r2SCAN meta-GGA predicts that Cu$_{2}$InF$_{8}$ in I422, no. 97 has a magnetisation μ$_{0M}$ of 0.086 T and a spin polarisation at the Fermi level of 100 %.
r2SCAN meta-GGA gives CoPd$_{9}$Pt$_{2}$ in P4/mmm, no. 123 a magnetisation μ$_{0M}$ of 0.40 T and a spin polarisation at the Fermi level of -52 %.
r2SCAN meta-GGA gives La$_{2}$Zn$_{3}$Al in Fmmm, no. 69 a magnetisation μ$_{0M}$ of 0.044 T and a spin polarisation at the Fermi level of 6 %.
r2SCAN meta-GGA predicts that KGdP$_{4}$O$_{12}$ in P2$_{1}$, no. 4 has a magnetisation μ$_{0M}$ of 0.34 T.
r2SCAN meta-GGA predicts that Ni$_{4}$PtSn in P6/mmm, no. 191 has a magnetisation μ$_{0M}$ of 0.32 T and a spin polarisation at the Fermi level of -64 %.
r2SCAN meta-GGA predicts that La$_{4}$MgFe in Immm, no. 71 has a magnetisation μ$_{0M}$ of 0.047 T and a spin polarisation at the Fermi level of -5 %.
r2SCAN meta-GGA predicts that Ni$_{7}$Ge in P$\bar{6}$m2, no. 187 has a magnetisation μ$_{0M}$ of 0.51 T and a spin polarisation at the Fermi level of -72 %.
r2SCAN+U+rVV10 predicts that MnNp$_{2}$I$_{8}$ in C2/m, no. 12 has a magnetisation μ$_{0M}$ of 0.36 T.
r2SCAN meta-GGA gives Ba$_{3}$LaSn$_{2}$O$_{9}$ in P$\bar{3}$m1, no. 164 a magnetisation μ$_{0M}$ of 0.049 T and a spin polarisation at the Fermi level of -95 %.
r2SCAN+U gives Ba$_{4}$Y$_{2}$Cu$_{6}$NiO$_{15}$ in Cm, no. 8 a magnetisation μ$_{0M}$ of 0.007 T and a spin polarisation at the Fermi level of -3 %.
r2SCAN meta-GGA gives HfMnCo$_{2}$Ir$_{2}$Ga$_{2}$ in P$\bar{4}$m2, no. 115 a magnetisation μ$_{0M}$ of 0.55 T and a spin polarisation at the Fermi level of 51 %.
r2SCAN meta-GGA gives Fe15Si in Pm-3m a magnetisation μ$_{0M}$ of 2.42 T and a spin polarisation at the Fermi level of -38 %.